First-principles data

Compound & Symmetry & Functional & Result \\
\hline
monoclinic In3Tl5C6 & Pm, monoclinic & PBEsol & conventional cell volume 253.1 Å³; number of atoms in the cell 14 \\
orthorhombic RuMo2Ti & Immm, orthorhombic & optB88-vdW & unit cell volume 121.9 Å³; number of atoms in the cell 8; volume per atom 15.24 Å³ \\
W2FeCoSi2 & Ama2 & r2SCAN & unit cell volume (24 atoms) 294.7 Å³; volume per atom 12.28 Å³ \\
Ta3Ag & Pm-3n & PBEsol & cell volume 138.9 Å³; number of formula units Z 2 \\
tetragonal PdK2Cl4 & P4/mmm, tetragonal & rev-vdW-DF2 & unit-cell volume 200.6 Å³; number of formula units Z 1 \\
monoclinic HfCoLu2O6 & P21/c, monoclinic & r²SCAN+U & unit cell volume (Z = 2) 238.2 Å³ \\
AsPoBr & P3m1 & r²SCAN+rVV10 & unit cell volume 87.48 Å³; number of atoms in the cell 3 \\
triclinic Bi2Sb2STe5 & P1, triclinic & SevenNet-l3i5+D3(BJ) (machine-learned potential) & conventional cell volume (10 atoms) 313.4 Å³; volume per atom 31.34 Å³ \\